Simulation summary

Within r²SCAN, NaZr2SbTe2 [R-3m] is found to have a unit cell volume (hexagonal axes) of 492.5 Å³ and a number of formula units Z of 3.
Within r²SCAN+rVV10, CsPbGaSe3 [Cmcm] is found to have a unit cell volume of 779.3 Å³ and a number of atoms in the cell of 24.